At the r2SCAN+rVV10 level, Cs2CdSnSe4 (I-42m) shows an electrons per atom (filled shells, Sn 5p) of 2.1, an electrons per atom (filled shells, Se 4p) of 4.9 and a band centre from the valence band top (filled shells, Se 4p) of -1.41 eV.